Computed values

Q: What does r²SCAN give for rhombohedral AuScS₂ (R-3m, no. 166)?
A: The elastic shear modulus is 19 GPa and the elastic modulus is 51 GPa.

Task: estimate the r²SCAN+rVV10 result for rhombohedral TlSmS₂ (R-3m, no. 166).
Answer: elastic shear modulus 28 GPa and elastic modulus 72 GPa

Q: What does r²SCAN+rVV10 give for rhombohedral Cu₃TaTeS₃ (R3m, no. 160)?
A: The elastic shear modulus is 29 GPa and the elastic modulus is 71 GPa.

Q: What does r²SCAN+rVV10 give for orthorhombic K₄Au₂BiSb (Amm2, no. 38)?
A: The elastic shear modulus is 8.8 GPa, the elastic modulus is 22.9 GPa, the ν is 0.31, the mass density is 5.45 g/cc, the bulk modulus is 18.8 GPa and the universal anisotropic index is 2.4.

Q: What does r²SCAN give for monoclinic LaTaO₄ (P2₁, no. 4)?
A: The elastic shear modulus is 69 GPa and the elastic modulus is 179 GPa.

Q: What does r²SCAN give for LiMgSc6Zr4N12 (Fmm2)?
A: The elastic shear modulus is 158 GPa and the elastic modulus is 379 GPa.

Task: estimate the r²SCAN result for hexagonal YPdPtIn (P-6m2, no. 187).
Answer: elastic shear modulus 37.8 GPa, elastic modulus 103 GPa, ν 0.36, mass density 10.4 g/cc, bulk modulus 121 GPa and universal anisotropic index 0.06

Task: estimate the r²SCAN result for Sc5Zr4Ag (P4/mmm).
Answer: elastic shear modulus 35.6 GPa, elastic modulus 91.7 GPa, ν 0.29, mass density 5.04 g/cc, bulk modulus 72.8 GPa and universal anisotropic index 0.69

Task: estimate the r²SCAN result for orthorhombic GaO (Pbca, no. 61).
Answer: elastic shear modulus 49 GPa and elastic modulus 124 GPa

Task: estimate the r²SCAN+rVV10 result for Cs2GeS4 (C2/m).
Answer: elastic shear modulus 9.2 GPa, elastic modulus 23.7 GPa, ν 0.29, mass density 3.49 g/cc, bulk modulus 18.1 GPa and universal anisotropic index 0.87
Experiment gives Cs2GeS4 (monoclinic) a density of 3.45 g/cm³ (calculated from lattice parameters, X-ray).

Q: What does r²SCAN+rVV10 give for hexagonal Sr₂Mg₂CuAs₃ (P6₃/mmc, no. 194)?
A: The elastic shear modulus is 43 GPa and the elastic modulus is 103 GPa.

Q: What does r²SCAN give for AmOCl (P4/nmm)?
A: The elastic shear modulus is 37.8 GPa, the elastic modulus is 97.4 GPa, the ν is 0.29, the mass density is 8.93 g/cc, the bulk modulus is 74.2 GPa and the universal anisotropic index is 0.65.
In the lab, it shows a density of 8.95 g/cm³ (X-ray diffraction).

Q: What does r²SCAN+rVV10 give for C12H13N3S (P-1)?
A: The elastic shear modulus is 3.8 GPa, the elastic modulus is 10.4 GPa, the ν is 0.36, the mass density is 1.40 g/cc, the bulk modulus is 11.8 GPa and the universal anisotropic index is 7.3.

Task: estimate the GGA-PBEsol result for hexagonal Sc₅Ru₃ (P6₃/mcm, no. 193).
Answer: elastic shear modulus 41 GPa and elastic modulus 110 GPa

Q: What does r²SCAN give for tetragonal Nb₄NiGe (P4/mcc, no. 124)?
A: The elastic shear modulus is 106 GPa, the elastic modulus is 269 GPa, the ν is 0.27, the mass density is 8.52 g/cc, the bulk modulus is 193 GPa and the universal anisotropic index is 0.03.

Task: estimate the r²SCAN result for L12 MnPt₃.
Answer: elastic shear modulus 93 GPa and elastic modulus 246 GPa

Task: estimate the r²SCAN result for hexagonal Hf₆CoSn₂ (P-62m, no. 189).
Answer: elastic shear modulus 71.7 GPa, elastic modulus 181 GPa, ν 0.27, mass density 12.3 g/cc, bulk modulus 129 GPa and universal anisotropic index 0.32

Task: estimate the r²SCAN result for Zr2ON2 (Ibca).
Answer: elastic shear modulus 100 GPa and elastic modulus 260 GPa

Task: estimate the r²SCAN+rVV10 result for monoclinic SrBiSe₃ (C2/m, no. 12).
Answer: elastic shear modulus 12.3 GPa, elastic modulus 32.8 GPa, ν 0.34, mass density 5.53 g/cc, bulk modulus 31.6 GPa and universal anisotropic index 2.1

Q: What does r²SCAN+U give for orthorhombic FeGaO₃?
A: The elastic shear modulus is 77 GPa and the elastic modulus is 203 GPa.

Q: What does r²SCAN give for Ni2NbAl (Fm-3m)?
A: The elastic shear modulus is 60.8 GPa, the elastic modulus is 165 GPa, the ν is 0.36, the mass density is 7.49 g/cc, the bulk modulus is 199 GPa and the universal anisotropic index is 1.5.

Task: estimate the r²SCAN+rVV10 result for monoclinic C₁₀H₁₀N₈ (P2₁/c, no. 14).
Answer: elastic shear modulus 9.4 GPa, elastic modulus 23.8 GPa, ν 0.26, mass density 1.57 g/cc, bulk modulus 15.1 GPa and universal anisotropic index 1.8

Q: What does r²SCAN give for HfZrCSe (P63mc)?
A: The elastic shear modulus is 115 GPa, the elastic modulus is 280 GPa, the ν is 0.21, the mass density is 9.25 g/cc, the bulk modulus is 163 GPa and the universal anisotropic index is 0.06.

Task: estimate the r²SCAN result for Zr4InSnN2 (P-6m2).
Answer: elastic shear modulus 81.7 GPa, elastic modulus 206 GPa, ν 0.26, mass density 7.48 g/cc, bulk modulus 145 GPa and universal anisotropic index 0.10

Q: What does r²SCAN give for monoclinic Y₆PtAs₂S₃ (C2/m, no. 12)?
A: The elastic shear modulus is 48.5 GPa, the elastic modulus is 122 GPa, the ν is 0.26, the mass density is 5.86 g/cc, the bulk modulus is 84.1 GPa and the universal anisotropic index is 0.65.

Task: estimate the r²SCAN result for orthorhombic YbAu (Pnma, no. 62).
Answer: elastic shear modulus 25.8 GPa, elastic modulus 68.7 GPa, ν 0.33, mass density 12.8 g/cc, bulk modulus 66.3 GPa and universal anisotropic index 0.66

Q: What does r²SCAN give for pyrite-type MgF₂?
A: The elastic shear modulus is 63.1 GPa, the elastic modulus is 160 GPa, the ν is 0.27, the mass density is 3.44 g/cc, the bulk modulus is 116 GPa and the universal anisotropic index is 0.01.
Measurements on MgF2 (Pa-3) find a bulk modulus of 123 GPa (PdF2 type). Measurements on MgF2 (P42/mnm) find a Young's modulus of 137 GPa, a Poisson's ratio of 0.269 and a density of 3.148 g/cm³ (theoretical density). Measurements on MgF2 (rutile, P42/mnm) find a shear modulus of 55.06 GPa (polycrystal, 298 K, ultrasonic pulse).

Q: What does r²SCAN+U+rVV10 give for monoclinic Cr₂O(PO₄) (C2/c, no. 15)?
A: The elastic shear modulus is 80 GPa and the elastic modulus is 207 GPa.

Task: estimate the r²SCAN result for hexagonal ScPo (P6₃/mmc, no. 194).
Answer: elastic shear modulus 25 GPa and elastic modulus 65 GPa

Q: What does r²SCAN give for monoclinic Hf₅N₂ (C2/c, no. 15)?
A: The elastic shear modulus is 88 GPa and the elastic modulus is 226 GPa.

Q: What does r²SCAN give for Hf2V2Rh (I4/mmm)?
A: The elastic shear modulus is 60.3 GPa, the elastic modulus is 158 GPa, the ν is 0.31, the mass density is 11.1 g/cc, the bulk modulus is 138 GPa and the universal anisotropic index is 0.07.

Q: What does r²SCAN give for hexagonal Mg₂ZrZn₆ (P6/mmm, no. 191)?
A: The elastic shear modulus is 39.0 GPa, the elastic modulus is 100 GPa, the ν is 0.29, the mass density is 5.90 g/cc, the bulk modulus is 77.9 GPa and the universal anisotropic index is 0.46.